Computed values

According to DFT-r2SCAN, HfTi3Ga2Si4 (space group Cm) has a conventional cell volume of 309.0 Å³ and a number of formula units Z of 2.

At the DFT-PBEsol level, CuPt-ordered In2AsSb (space group R3m) shows a conventional cell volume (hexagonal axes) of 377.0 Å³ and a number of formula units Z of 3.

According to SevenNet-0 (machine-learned potential), tetragonal TiNbCo₆ (space group P4/mmm, tetragonal) has a cell volume V (8 atoms) of 94.96 Å³.

According to DFT-r2SCAN, triclinic Mn₃Fe₃(PO₄)₄ (space group P-1, triclinic) has a unit cell volume (Z = 2) of 604.2 Å³.

According to DFT-PBEsol, tetragonal Sr₄MgAg (space group P4/mmm, tetragonal) has a conventional cell volume (Z = 1) of 228.8 Å³ and a volume per atom of 38.13 Å³.

At the DFT-PBEsol level, orthorhombic PbSn₃Se₄ (space group Cmmm, orthorhombic) shows a cell volume V of 427.5 Å³ and a number of formula units Z of 2.

According to DFT-r2SCAN, tetragonal TaIr₃Al₂ (space group P4/mmm, tetragonal) has a unit cell volume of 85.14 Å³ and a number of formula units Z of 1.

According to DFT-r2SCAN, triclinic Sc₄Hf₃O₁₂ (space group P-1, triclinic) has a cell volume (Z = 2) of 441.2 Å³ and a volume per atom of 11.61 Å³.